DFT results

Q: What does AFQMC on cohesion (with the RPA's size correction) give for silicon?
A: The auxiliary-field QMC cohesive energy E_coh is 4.76 eV per atom and the relative correlation contribution to the cohesive energy is 37 %.
In experiments on it, the cohesive energy is 4.64 eV per atom (diamond).

Task: estimate the AFQMC on cohesion (with the RPA's size correction) result for B2 rubidium chloride.
Answer: auxiliary-field QMC cohesive energy E_coh 3.33 eV per atom and relative correlation contribution to the cohesive energy 28 %
Experimentally, RbCl (Fm-3m) has a cohesive energy of 151.6 kcal/mol.